DFT results

Be₃Y/a-Al₂O₃ by DFT (r2SCAN) (remark: a learned potential made the glass) => separated-electrode WF 2.940 eV, unrelaxed work of separation 3.063 J m⁻²
largely disordered AlPt on amorphous HfSiO4 with 2 O/nm² between them by DFT (r2SCAN) (remark: a learned potential made the glass) => separated-electrode WF 4.803 eV, unrelaxed work of separation 2.325 J m⁻²